We ran r2SCAN+rVV10 on hexagonal gallium monotelluride (GaTe) and found that its vibrational entropy (50 K) is 14.4 J/(mol K), its vibrational entropy (100 K) is 34.2 J/(mol K), its vibrational entropy (200 K) is 62.8 J/(mol K), its vibrational entropy (298 K) is 81.4 J/(mol K), its vibrational entropy (600 K) is 115.6 J/(mol K) and its vibrational entropy (1000 K) is 140.8 J/(mol K). In the lab, GaTe (C2/m) shows a standard entropy of 85.4 J/(mol K) (298 K, calorimetry).
When LaPd2Al2 (P4/nmm) is calculated with a learned potential, harmonic, at constant volume, without any electrons' part, on a structure that the potential relaxed and DFT didn't, the harmonic heat capacity at 298 K by a learned potential is 117.0 J/(mol K).
We ran r2SCAN meta-GGA on Ca2Sn3O8 (P63mc) and found that its vibrational entropy (50 K) is 17 J/(mol K), its vibrational entropy (100 K) is 60 J/(mol K), its vibrational entropy (200 K) is 159 J/(mol K), its vibrational entropy (298 K) is 248 J/(mol K), its vibrational entropy (600 K) is 445 J/(mol K) and its vibrational entropy (1000 K) is 603 J/(mol K).
When ordered Ba0.375Sr0.25Ca0.375 (Immm) is calculated with r2SCAN meta-GGA, the energy above hull is 19 meV/atom, the cohesive energy is 1.99 eV/atom, the states at Fermi level is 0.54 per eV per atom, the unenhanced Sommerfeld coefficient is 1.27 mJ/(mol K²) and the density is 2.67 g/cm³.
When MnMgF6 (R-3) is calculated with r2SCAN+U, quasi-harmonic to first order, at constant pressure, with the electrons' part, if any, the heat capacity at constant pressure at 300 K by r2SCAN+U is 159.2 J/(mol K).
We ran PBEsol+DMFT on the (100) surface of CrCo5 (C2/m) (7.3 Å film) and found that its electronic heat capacity coefficient γ is 67.50 mJ/(mol K²).
We ran r2SCAN+rVV10 on Y6As2Te3S (C2/m) and found that its energy above hull is 25 meV/atom, its cohesive energy is 5.39 eV/atom, its states at Fermi level is 0.33 per eV per atom, its unenhanced Sommerfeld coefficient is 9.2 mJ/(mol K²), its density is 5.84 g/cm³ and its formation energy with spin-orbit coupling is -1.823 eV/atom.
When MgLaRh4 (F-43m) is calculated with PBEsol+DMFT, the electronic heat capacity coefficient γ is 13.626 mJ/(mol K²).
When Rb3Cu2Cl7 (Ccce) is calculated with r2SCAN+rVV10, the isochoric heat capacity (50 K) is 131 J/(mol K), the isochoric heat capacity (100 K) is 220 J/(mol K), the isochoric heat capacity (200 K) is 272 J/(mol K), the isochoric heat capacity (298 K) is 287 J/(mol K), the isochoric heat capacity (600 K) is 296 J/(mol K) and the isochoric heat capacity (1000 K) is 298 J/(mol K).
When dimagnesium silicate (Mg2SiO4) (Fddd) is calculated with r2SCAN meta-GGA, the isochoric heat capacity (50 K) is 11.9 J/(mol K), the isochoric heat capacity (100 K) is 42.7 J/(mol K), the isochoric heat capacity (200 K) is 91.0 J/(mol K), the isochoric heat capacity (298 K) is 119.7 J/(mol K), the isochoric heat capacity (600 K) is 154.7 J/(mol K) and the isochoric heat capacity (1000 K) is 166.6 J/(mol K). Experiment gives Mg2SiO4 (forsterite, Pnma) a heat capacity of 117.9 J/(mol K) (300 K).
When PtCoIrTi (F-43m) is calculated with PBEsol+DMFT, the electronic heat capacity coefficient γ is 44.28 mJ/(mol K²).
When Nb4CrS8 (P6_3/mmc) is calculated with r2SCAN meta-GGA, the vibrational entropy (50 K) is 13 J/(mol K), the vibrational entropy (100 K) is 62 J/(mol K), the vibrational entropy (200 K) is 187 J/(mol K), the vibrational entropy (298 K) is 291 J/(mol K), the vibrational entropy (600 K) is 500 J/(mol K) and the vibrational entropy (1000 K) is 662 J/(mol K).